Calculated properties

Formula	Symmetry	Functional	Remark	Magnetic moment [μB/formula unit]
B2 Fe3 Ni1	Fmm2, #42	r2SCAN meta-GGA	-	6.96
Nd1 Pd3 Se4	Pm-3n, #223	r2SCAN meta-GGA	4f moments left out	0.00